learned potential, on a structure that it relaxed and DFT didn't predicts that the Fe₅Co₂Al (001) surface [Pmma] (slab: large) has a hydrogen adsorption energy predicted by a machine-learning interatomic potential on a structure optimised by the potential rather than by DFT of -0.08 eV, a nitrogen adsorption energy predicted by a machine-learning interatomic potential on a structure optimised by the potential rather than by DFT of -0.99 eV and a ΔE_H* − ΔE_N* (ML potential, geometry relaxed by the same potential and not by DFT) of 0.91 eV.